Simulation summary

Q: What does PBEsol+U give for Cu2ZnHfS4 (space group I-42m)?
A: The conventional cell volume (Z = 2) is 304.8 Å³.

Task: estimate the MS2 result for cubic RuIr7 (space group Fm-3m).
Answer: conventional cell volume (Z = 4) 443.3 Å³

Q: What does DFT-PBEsol give for orthorhombic TaNiB (space group Pnma)?
A: The conventional cell volume (Z = 4) is 128.8 Å³.

Q: What does DFT-r2SCAN give for half-Heusler MgAgSb?
A: The conventional cell volume is 294.8 Å³, the number of atoms in the cell is 12 and the volume per atom is 24.57 Å³.

Task: estimate the DFT-PBEsol result for Li3Al3(BO3)4 (space group I-43d).
Answer: conventional cell volume (Z = 4) 1102 Å³

Task: estimate the DFT (LDA) result for In3ScN4 (space group P3m1).
Answer: conventional cell volume 117.6 Å³ and number of atoms in the cell 8

Q: What does DFT-PBEsol give for trigonal InGa2Al3N6 (space group P3m1)?
A: The conventional cell volume is 138.7 Å³ and the number of atoms in the cell is 12.

Q: What does r2SCAN+U give for monoclinic MnFeO2(OH)2 (space group Cc)?
A: The conventional cell volume is 269.1 Å³ and the number of atoms in the cell is 32.

Q: What does SevenNet-l3i5 (machine-learned potential) give for Sr2AgAuCo2Si4 (space group C222)?
A: The conventional cell volume is 366.2 Å³ and the number of formula units Z is 2.

Task: estimate the DFT-PBEsol result for rhombohedral Sc3C2 (space group R-3m).
Answer: conventional cell volume (hexagonal axes, 15 atoms) 243.5 Å³ and volume per atom 16.24 Å³

Task: estimate the DFT-HSE06 result for cubic CaIn2O4 (space group Fd-3m).
Answer: conventional cell volume (Z = 8) 796.1 Å³ and volume per atom 14.22 Å³

Q: What does DFT-r2SCAN give for LaNi4Si2 (space group I4/mcm)?
A: The conventional cell volume (28 atoms) is 389.8 Å³.

Q: What does SevenNet-0 (machine-learned potential) give for orthorhombic HfTi3Mn3Ir (space group Pmmm)?
A: The conventional cell volume is 114.0 Å³, the number of formula units Z is 1 and the volume per atom is 14.25 Å³.

Task: estimate the DFT-PBEsol result for YScHg4 (space group P-1).
Answer: conventional cell volume (Z = 1) 133.0 Å³ and volume per atom 22.17 Å³

Q: What does BEEF-vdW give for In4CN2O (space group I-42m)?
A: The conventional cell volume is 268.5 Å³, the number of formula units Z is 2 and the volume per atom is 16.78 Å³.

Q: What does DFT-r2SCAN give for CaAgGe2 (space group Pnma)?
A: The conventional cell volume is 341.4 Å³ and the number of atoms in the cell is 16.